Computed values

| Crystal | Symmetry | Method | Result |
|---|---|---|---|
| monoclinic Hf₂SnSSe₅ | #8 | r2SCAN+D3(BJ) | unit-cell volume (Z = 2) 458.6 Å³; volume per atom 25.48 Å³ |
| Sc2AlN3 | P-3m1 | AM05 | volume of the unit cell (6 atoms) 61.42 Å³ |